DFT results

[SevenNet-l3i5 (machine-learned potential)] La3PAs2 in Immm: unit-cell volume = 348.2 Å³, number of formula units Z = 2, volume per atom = 29.02 Å³